formula, source, Sommerfeld coefficient [mJ/(mol K²)]
"CeSi1.7 (I41/amd, α-ThSi2 type, low-temperature value, magnetically ordered state)", experimental, 78
"Mg2Si0.6Sn0.4 (1.8e+20 carriers per cm³, n-type, Sb-doped (y = 0.01))", experimental, 0.411
Sc0.1Yb0.9CuAl, experimental, 375
"UBe13 (cubic, normal state)", experimental, 1100